DFT results

At the r²SCAN level, the (10-1) surface of Ca2MgMoO6 (P21/c) (top layer O, then O) shows a shift of the outer O atoms toward the vacuum, relative to the slab midplane of -0.03 Å.
According to HSE, LiBaCrF6 (P21/c) has a largest unsigned sphere-projected magnetic moment among chromium sites of 2.41 μB.
According to r²SCAN+rVV10, tetragonal Ni3P (110) grown on rhombohedral Bi2Se3 (0001) has a shortest film–substrate distance of 2.35 Å and an interfacial dipole shift of 0.01 eV.
At the HISS level, alpha-MoB2 (P6/mmm) (+1% uniaxial strain along [1-100]) shows a calculated energy band gap of 0.00 eV. In the lab, unstrained MoB2 (hexagonal, P6/mmm) shows a band gap of 0 eV (metallic, no gap).